With r²SCAN, we obtain for tetragonal Pd3 Sb1 (space group I4/mmm) a magnetic moment of 0.00 μB/formula unit.
With r²SCAN, we obtain for hexagonal Co3 Ga2 Gd1 (space group P6/mmm) (remark: the magnetic order is undecided) a magnetic moment of 3.93 μB/formula unit.
Calculations on rhombohedral B2 Ga1 Ir1 O6 (space group R-3) with r²SCAN yield a magnetic moment of 0.00 μB/formula unit.
With r²SCAN, we obtain for tetragonal Ba1 Ca1 Co1 N2 (space group P4/nmm) a magnetic moment of 0.00 μB/formula unit.